{"formula": "monoclinic rubidium indium chromium chloride (RbInCrCl6)", "sg": "C2", "xc": "r2SCAN+U+rVV10", "energy above the ground-state hull [meV/atom]": 21, "crystallographic density Dx [g cm⁻³]": 2.91}
{"formula": "amorphous Sb9As7Se84", "xc": "r2SCAN+rVV10", "remark": "a learned potential made the glass; its conductivities tend to be high", "amorphous limit of thermal conductivity (Cahill–Pohl) at 300 K [W/(m K)]": 0.23, "high-temperature amorphous limit of thermal conductivity (Cahill–Pohl) [W/(m K)]": 0.23, "P-wave velocity VP [km s⁻¹]": 1.98, "transverse sound velocity vt [km s⁻¹]": 1.02}
{"formula": "CrPaTiO6", "sg": "P-31c", "xc": "r2SCAN+U", "Ti–O nearest-neighbor distance [Å]": 1.97, "Cr–O nearest-neighbor distance [Å]": 2.06, "Pa–O nearest-neighbor distance [Å]": 2.18}
{"formula": "Pnma LaRhO3(001) on P4mm BaTiO3(110)", "xc": "r2SCAN+rVV10 with HSE06 band edges", "valence band offset (LaRhO3 relative to BaTiO3) [eV]": 1.36, "conduction band offset (LaRhO3 relative to BaTiO3) [eV]": 0.224}
{"formula": "trigonal barium calcium copper phosphide (BaCaCu2P2)", "sg": "P-3m1", "xc": "r2SCAN", "lightness in the CIE L*a*b* color space": 69, "CIELAB a*": -3, "b* coordinate in CIELAB colour space": -3, "C* (CIELAB color)": 4}
{"formula": "Co3Ga2B2", "sg": "Cmmm", "xc": "r2SCAN+rVV10", "DOS near EF (about ±0.2 eV) [states/eV per atom]": 0.613}
{"formula": "rhombohedral Zr-Cu-Zn-In compound Zr3Cu5ZnIn", "sg": "R3m", "xc": "r2SCAN", "average volume per atom [Å3/atom]": 15.9}
{"formula": "Fm-3m Ni(111) on Fm-3m Cs2PbCl6(111)", "xc": "r2SCAN+rVV10", "shortest interatomic distance across the interface [Å]": 2.32, "interface dipole [eV]": -0.23}
{"formula": "MgRhIrGa", "sg": "F-43m", "xc": "r2SCAN", "B0 [GPa]": 192}
{"formula": "Cu3Al14S24", "sg": "Cm", "xc": "r2SCAN", "Cu–S nearest-neighbor distance [Å]": 2.18, "Al–S nearest-neighbor distance [Å]": 2.22}
{"formula": "orthorhombic beryllium mercury cadmium telluride (BeHgCdTe3)", "sg": "Imm2", "xc": "MACE-MPA-0 (machine-learned potential)", "Hill shear modulus [GPa]": 16.34, "polycrystalline Young's modulus (Hill) [GPa]": 43.47, "isotropic Poisson ratio (VRH)": 0.331, "vL (polycrystal) [km s⁻¹]": 3.235, "transverse wave speed cT in a polycrystalline solid [km s⁻¹]": 1.627, "Debye characteristic temperature from elastic data [K]": 171.8}
{"formula": "orthorhombic Li2GeO3", "sg": "Cmc2_1", "case": "interstitial Ge", "xc": "r2SCAN with HSE06 band edges", "remark": "further charges may be stable", "unpaired electron count at charge +4": 0.00, "unpaired electron count at charge +3": 1, "unpaired electron count at charge +2": 0.00, "unpaired electron count at charge 0": 0.00}
{"formula": "2H-MoTe2", "sg": "P63/mmc", "case": "Te 3d5/2 core level", "xc": "HSE06", "EB measured from E_VBM [eV]": 569.36}
{"formula": "monoclinic Cs2Rb3KAt6", "sg": "Cm", "xc": "r2SCAN", "electron effective mass m* [m_e]": 0.30}
{"formula": "rhombohedral Hf-Rh-Zn compound HfRh4Zn3", "sg": "R-3m", "xc": "r2SCAN", "remark": "metallic, and in good metals electrons carry most of the heat", "B/G": 2.58, "vl [km s⁻¹]": 5.08, "S-wave velocity VS [km s⁻¹]": 2.57, "mean acoustic wave velocity [km s⁻¹]": 2.88, "Debye characteristic temperature [K]": 354, "κL,min [W/(m K)]": 0.97}
{"formula": "orthorhombic calcium iridium phosphide (CaIrP)", "sg": "Pmc2_1", "xc": "r2SCAN", "ε2^inter(0.5 eV)": 53, "ε2^inter(0.75 eV)": 23, "ε2^inter(1 eV)": 11, "ε2^inter(1.25 eV)": 8.8, "ε2^inter(1.5 eV)": 13, "ε2^inter(2 eV)": 9.1}
{"formula": "C18H10Cl2N4O4", "sg": "P-1", "xc": "r2SCAN+rVV10 shifted to the HSE06 gap", "refractive index for 589 nm light polarised at an angle of 40° to the a-axis": 1.67, "refractive index at 589 nm at 47° to the c axis": 1.87, "refractive index at 589 nm for light polarized at 26° to b": 2.01}
{"formula": "tetragonal CaTiO3 perovskite", "case": "conduction-band electrons", "xc": "HSE06+SOC", "max. power factor/τ (T = 300 K) [×10¹⁰ W/(m K² s)]": 29, "max. power factor/τ (T = 600 K) [×10¹⁰ W/(m K² s)]": 66, "max. power factor/τ (T = 900 K) [×10¹⁰ W/(m K² s)]": 100}
{"formula": "monoclinic zirconium tantalum aluminum carbide (ZrTaAlC)", "sg": "Cm", "xc": "r2SCAN+SOC", "average volume per atom [Å3/atom]": 15.6}
{"formula": "Ti4CrIr3", "sg": "P4/mmm", "xc": "r2SCAN", "(ρλ)_max (worst transport axis) [×10⁻¹⁶ Ω m²]": 29.0, "transport spin polarisation [%]": -10}
{"formula": "CuFeO(PO4)", "sg": "Pnma", "xc": "r2SCAN+U", "F_vib(50 K) [meV/atom]": 83, "F_vib(100 K) [meV/atom]": 82, "F_vib(200 K) [meV/atom]": 75, "F_vib(298 K) [meV/atom]": 60, "F_vib(600 K) [meV/atom]": -16, "F_vib(1000 K) [meV/atom]": -169}
{"formula": "TbPO4", "sg": "I41/amd", "xc": "PBE", "elastic modulus C33 [GPa]": 348, "elastic modulus C44 [GPa]": 67.1, "elastic modulus C66 [GPa]": 16.9}
{"formula": "tetragonal Cu2ZnGeTe4", "sg": "I-4", "xc": "r2SCAN", "crystallographic density Dx [g cm⁻³]": 5.92, "ΔE vs. competing phases [meV/atom]": 9, "crystal binding energy relative to isolated atoms [eV per atom]": 3.01, "measured": "Cu2ZnGeTe4 (stannite, I-42m): density 6.067 g/cm³ (300 K, X-ray)"}
{"formula": "Ca2Cu3Si", "sg": "Cm", "xc": "r2SCAN", "width of the photon-energy range with hyperbolic dispersion [eV]": 0.00, "average imaginary part of the interband relative permittivity (800–2500 nm)": 35}
{"formula": "tetragonal Ti-Ir-Ni compound TiIr2Ni", "sg": "I-4m2", "xc": "SevenNet-0 (machine-learned potential)", "remark": "without LO-TO splitting", "highest-frequency Γ mode without LO–TO splitting [cm^-1]": 209}
{"formula": "tetragonal francium lutetium fluoride (Fr3LuF6)", "sg": "I4/m", "case": "neutral Fr vacancy (8-fold site), 30-atom cell", "xc": "HSE06", "theoretical maximum bandgap in the neighbourhood of the Fermi energy [eV]": 7.144, "theoretical electronic gap between occupied and empty levels [eV]": 0.000, "total spin moment ms of the cell [Bohr magnetons]": 1, "highest spin magnetic moment among all atomic sites [Bohr magnetons]": 0.103}
{"formula": "tetragonal Pb2Fe2OS2F2", "sg": "I4/mmm", "case": "-3% biaxial strain in the (001) plane, other dimensions held", "xc": "LDA", "DOS near EF (about ±0.2 eV) [states/eV per atom]": 0.639, "spin polarisation near the Fermi level [%]": -29.51, "highest spin magnetic moment among all atomic sites [Bohr magnetons]": 2.803}
{"formula": "triclinic copper indium selenide (CuIn3Se5)", "sg": "P1", "xc": "r2SCAN+rVV10", "elastic constant C24 [GPa]": 7.6, "elastic constant C25 [GPa]": -0.7, "elastic constant C26 [GPa]": -1.0, "elastic constant C34 [GPa]": -6.3, "elastic constant C35 [GPa]": 0.5, "elastic constant C36 [GPa]": 0.1}
{"formula": "rhombohedral LiSmTeSe", "sg": "R-3m", "case": "2 + 2 superlattice", "xc": "PBEsol", "crystallographic density Dx [g cm⁻³]": 5.875, "average nearest-neighbor distance [Å]": 2.906, "unit-cell parameter a [Å]": 4.239, "c-axis lattice parameter [Å]": 39.66, "avg. distance from Se to its 6 NNs [Å]": 2.879, "avg. distance from Te to its 6 NNs [Å]": 3.033}
{"formula": "trigonal Y2O2Se", "sg": "P-3m1", "case": "-1% uniaxial strain along [11-20]", "xc": "ωB97X", "theoretical direct gap Eg,dir [eV]": 7.843}
{"formula": "film of rhombohedral FeBO3 (10-14) on trigonal SrGeTeO6 (11-22)", "xc": "r2SCAN+rVV10 with HSE06 band edges", "valence band offset (FeBO3 relative to SrGeTeO6) [eV]": 0.58, "conduction band offset (FeBO3 relative to SrGeTeO6) [eV]": -0.94}
{"formula": "orthorhombic BaYbCdSbP", "sg": "Cmc2_1", "xc": "r2SCAN+rVV10", "N_5d(EF) of Ba in states/(eV·Ba atom)": 0.016, "N_5d(EF) of Yb in states/(eV·Yb atom)": 0.012, "N_4f(EF) of Yb in states/(eV·Yb atom)": 0.87, "N_4d(EF) of Cd in states/(eV·Cd atom)": 0.001, "N_5s(EF) of Sb in states/(eV·Sb atom)": 0.00, "N_5p(EF) of Sb in states/(eV·Sb atom)": 0.010}